Calculated properties

Q: What does r2SCAN give for Sr4H7F (P-43m)?
A: The volume of the conventional unit cell is 199.9 Å³ and the number of formula units Z is 1.

Q: What does HSE06 give for KAgSO₄ (I-4, No. 82)?
A: The volume of the conventional unit cell is 271.6 Å³ and the number of formula units Z is 2.

Q: What does SevenNet-l3i5 (machine-learned potential) give for TlIO3 (R3m)?
A: The volume of the conventional unit cell (hexagonal axes) is 292.3 Å³ and the number of formula units Z is 3.

Q: What does PBE give for Ag (Im-3m, No. 229)?
A: The volume of the conventional unit cell is 35.94 Å³, the number of atoms in the cell is 2 and the volume per atom is 17.97 Å³.

Q: What does r2SCANh give for ScBe₄C₂N (R3m, No. 160)?
A: The volume of the conventional unit cell (hexagonal axes) is 189.8 Å³, the number of atoms in the cell is 24 and the volume per atom is 7.910 Å³.

Q: What does PBE+D3(BJ) give for SbSCl (Pnma, No. 62)?
A: The volume of the conventional unit cell is 295.9 Å³ and the number of atoms in the cell is 12.

Q: What does PET-OMAD-S (machine-learned potential) give for SnPbGe2 (P3m1)?
A: The volume of the conventional unit cell (4 atoms) is 120.4 Å³.

Q: What does r2SCAN+U give for Co₃(BO₃)₂ (R3c, No. 161)?
A: The volume of the conventional unit cell (hexagonal axes, 66 atoms) is 702.9 Å³ and the volume per atom is 10.65 Å³.

Task: estimate the HSE06+D3 result for AgAuS (C2/c, No. 15).
Answer: volume of the conventional unit cell (Z = 8) 549.4 Å³

Task: estimate the PET-MAD-S 1.6 (machine-learned potential) result for BaCaCdSb₂ (Cmc2₁, No. 36).
Answer: volume of the conventional unit cell (Z = 4) 664.4 Å³

Q: What does GFN1-xTB (tight binding) give for GaAl₃As₄ (R3m, No. 160)?
A: The volume of the conventional unit cell (hexagonal axes) is 534.1 Å³ and the number of atoms in the cell is 24.

Task: estimate the r2SCAN result for Hf₂ZrRu (P4/mmm, No. 123).
Answer: volume of the conventional unit cell 78.72 Å³, number of formula units Z 1 and volume per atom 19.68 Å³

Q: What does HSEsol give for Sr2AgAuPd2Si4 (C222)?
A: The volume of the conventional unit cell (20 atoms) is 373.3 Å³.

Q: What does PBEsol give for In₄HgSeTe₂ (P2/m, No. 10)?
A: The volume of the conventional unit cell is 216.9 Å³, the number of formula units Z is 1 and the volume per atom is 27.11 Å³.

Task: estimate the HISS result for Ca2CrN3 (P-1).
Answer: volume of the conventional unit cell (12 atoms) 161.0 Å³

Q: What does PBEsol give for ZnAl (Fd-3m)?
A: The volume of the conventional unit cell is 254.7 Å³ and the number of atoms in the cell is 16.

Task: estimate the PET-MAD-S 1.6 (machine-learned potential) result for MoWTi₄Al₆ (Cm, No. 8) (remark: doubtful: it relaxed to a cell whose proportions differ from the given one's by over 8%).
Answer: volume of the conventional unit cell 377.2 Å³ and number of formula units Z 2

Q: What does LDA give for InAl2PAs2 (Imm2)?
A: The volume of the conventional unit cell is 276.2 Å³, the number of atoms in the cell is 12 and the volume per atom is 23.02 Å³.

Task: estimate the r2SCAN+U result for NaNpCl₅ (C2/c, No. 15).
Answer: volume of the conventional unit cell 873.9 Å³, number of formula units Z 4 and volume per atom 31.21 Å³

Task: estimate the r2SCAN result for NaNbO₃ (Pna2₁, No. 33).
Answer: volume of the conventional unit cell 236.8 Å³, number of formula units Z 4 and volume per atom 11.84 Å³

Q: What does PBE+D3(BJ) give for W₂MoReSe₈ (Pm, No. 6)?
A: The volume of the conventional unit cell is 243.1 Å³, the number of atoms in the cell is 12 and the volume per atom is 20.26 Å³.

Q: What does r2SCAN+U give for kirschsteinite (CaFeSiO₄)?
A: The volume of the conventional unit cell (28 atoms) is 349.7 Å³.

Task: estimate the r2SCAN result for SrMgMn₂Ge₂ (P4/nmm, No. 129).
Answer: volume of the conventional unit cell 262.7 Å³, number of formula units Z 2 and volume per atom 21.89 Å³

Task: estimate the SevenNet-l3i5 (machine-learned potential) result for W₄Cr (I4/m, No. 87).
Answer: volume of the conventional unit cell 154.2 Å³ and number of atoms in the cell 10

Q: What does rigid-ion Morse (force field) give for ZrSnSi₂O₈ (I-4, No. 82)?
A: The volume of the conventional unit cell (24 atoms) is 239.2 Å³.

Task: estimate the r2SCAN result for Hf₃SnO₈ (P-43m, No. 215).
Answer: volume of the conventional unit cell 131.2 Å³ and number of formula units Z 1

Task: estimate the PBEsol result for ZnO (Cmc21).
Answer: volume of the conventional unit cell (8 atoms) 94.86 Å³ and volume per atom 11.86 Å³

Task: estimate the r2SCAN result for Fe3Si5 (P-4n2).
Answer: volume of the conventional unit cell (Z = 4) 372.8 Å³ and volume per atom 11.65 Å³

Task: estimate the r2SCAN+rVV10 result for BaRhCuGe₂ (I-4m2, No. 119).
Answer: volume of the conventional unit cell 210.4 Å³ and number of formula units Z 2

Task: estimate the PBEsol result for Au₁₂In₃Sn (P4/mmm, No. 123).
Answer: volume of the conventional unit cell 288.9 Å³ and number of formula units Z 1

Task: estimate the r2SCAN+rVV10 result for KLiS₅ (P-1, No. 2).
Answer: volume of the conventional unit cell (Z = 2) 322.3 Å³

Q: What does r2SCAN+rVV10 give for NiCu6Al7 (P2/m)?
A: The volume of the conventional unit cell is 176.7 Å³ and the number of formula units Z is 1.